According to DFT-PBEsol, TaRh in Cmmm has a volume of the unit cell (8 atoms) of 123.9 Å³.